Formula & Space group & Theory & Remark & Unit cell volume [Å³] & Number of atoms in the cell & Volume per atom [Å³] \\
\hline
PbCaHf2O6 & P4/mmm & r2SCAN & doubtful & 138.4 & 10 & 13.84 \\